Ag2AuGaF6 (space group C2/m) by r2SCAN => elastic shear modulus 17.6 GPa, modulus of elasticity 47.8 GPa, Poisson's coefficient ν 0.36, theoretical density 7.08 g/cm3, bulk modulus 50.7 GPa, universal anisotropy index A^U 3.0
InUCl4 (space group C2/c) by r²SCAN+U shifted to the HSE06 gap => refractive index in the long-wavelength limit 1.89, ε∞ 3.56, refractive index at 589 nm 1.97, optical anisotropy Δn in the long-wavelength limit 0.038, refractive-index anisotropy at 589 nm 0.047, νd 11
HfNi4Al3 (space group R-3m) by r2SCAN => optical absorption per unit volume of a small spherical particle in water between 400 and 700 nm 17 μm²/μm³, optical absorption per unit volume of a small spherical particle in water between 700 and 1350 nm 7.1 μm²/μm³
La2RuPdC (space group P4/mmm) by r2SCAN => Drude plasma energy ħΩ_p 4.53 eV, rms band velocity at the Fermi level 5.88 ×10⁵ m/s, λ × ρ0 14.6 ×10⁻¹⁶ Ω m², min. plasma freq. 3.43 eV, maximum plasma frequency 6.17 eV, figure of merit ρλ along the optimal transport axis 8.45 ×10⁻¹⁶ Ω m²